InSbSe4 (space group P2/m)
functional: r2SCAN+rVV10
G: 18 GPa
Young's modulus of elasticity: 46 GPa

Sc17CO6N10 (space group C2/m)
functional: DFT-PBEsol
G: 154 GPa
Young's modulus of elasticity: 369 GPa

Ba4Mn2O7 (space group Cmce)
functional: r2SCAN+U
G: 47.1 GPa
Young's modulus of elasticity: 121 GPa
Poisson ratio (ν): 0.29
density: 6.04 g/cm³
bulk modulus under hydrostatic loading: 94.4 GPa
universal anisotropy: 0.09

Sc6GaSn2 (space group P-62m)
functional: DFT (r2SCAN)
G: 45.5 GPa
Young's modulus of elasticity: 113 GPa
Poisson ratio (ν): 0.24
density: 4.62 g/cm³
bulk modulus under hydrostatic loading: 73.0 GPa
universal anisotropy: 0.26

Y2Ru3Al (space group P63/mmc)
functional: DFT (r2SCAN)
G: 43.7 GPa
Young's modulus of elasticity: 119 GPa
Poisson ratio (ν): 0.36
density: 7.80 g/cm³
bulk modulus under hydrostatic loading: 141 GPa
universal anisotropy: 0.53

Sc2Fe3Ru (space group R-3m)
functional: DFT (r2SCAN)
G: 68.5 GPa
Young's modulus of elasticity: 175 GPa
Poisson ratio (ν): 0.28
density: 6.55 g/cm³
bulk modulus under hydrostatic loading: 133 GPa
universal anisotropy: 0.21

MnAl3 (space group Pm-3m)
functional: DFT (r2SCAN)
G: 65 GPa

Y2V2O7 (space group P-1)
functional: r2SCAN+U
G: 40 GPa
Young's modulus of elasticity: 107 GPa